First-principles data

Compound & Symmetry & Method & Remark & Result \\
\hline
Mg$_{2}$Zn$_{2}$CrN$_{4}$S & C2 & r2SCAN & - & total magnetic moment per formula unit 0.00 μB \\
Sc$_{5}$TiZn$_{6}$ & Immm & r2SCAN & another spin order may be lower & net moment 1.75 μB/formula unit \\
Mn$_{2}$AlC$_{2}$ & Cmmm & PBE & another spin order may be lower & net moment per formula unit 0.79 μB \\
Y$_{2}$Bi$_{4}$O$_{8}$Te & I4/mmm & r2SCAN+rVV10 & - & net magnetic moment per formula unit 0.00 μB \\